At the HSE06 level, Ba7Fe5Ge2O20 (R-3m) shows a sizes of the largest moments within atomic spheres (Fe) of 3.94 μB and a sizes of the largest moments within atomic spheres (O) of 0.12 μB.
According to HSE06, monoclinic V(NH3)3F3 (P21/c, No. 14) has a sizes of the largest moments within atomic spheres (V) of 1.50 μB.